DFT-r2SCAN predicts that Cs2RbIF6 (P-1) has an energy above the ground-state hull of 44 meV atom⁻¹, an atomization energy per atom of 3.22 eV per atom, a ρ of 4.25 g cm⁻³ and a SOC-corrected formation energy of -2.350 eV per atom.
r2SCAN+U predicts that MnPtGeO6 (P-31c) has an energy above the ground-state hull of 117 meV atom⁻¹, a ρ of 7.97 g cm⁻³ and a SOC-corrected formation energy of -1.385 eV per atom.